DFT results

In experiments on unstrained PbS (Fm-3m), the band gap is 0.4 eV (bulk).
Task: estimate the PBEsol result for galena (PbS) (space group Fm-3m) ((001) biaxial strain, ε = +3.6%).
Answer: computed bandgap 0.4 eV